DFT results

formula  symmetry  case  functional  result
orthorhombic AuLaBaSeS2  Cmcm  -  r²SCAN+rVV10  quadrupole coupling size (S) 16.6 MHz; highest NQR line (S) 8.29 MHz
rhombohedral Ir2RuY4  R-3m  -  r²SCAN  width of hyperbolic range 0.00 eV; mean interband ε2 from 800 to 2500 nm 39
In3Ga2N5  I-4m2  -  r²SCAN  lowest optical phonon at the zone centre (negative if imaginary) 84.71 cm⁻¹; mean lattice thermal conductivity at 300 K 67.76 W/(m K); lattice thermal conductivity across the c axis at 300 K 79.45 W/(m K); mean lattice thermal conductivity at 300 K with a single isotope of each element 70.89 W/(m K)
rhombohedral Rb2ZrI6O18  R-3  at 300 K  r²SCAN  lattice thermal conductivity (a) 1.1 W/(m K); lattice thermal conductivity (b) 1.1 W/(m K); lattice thermal conductivity (c) 1.1 W/(m K)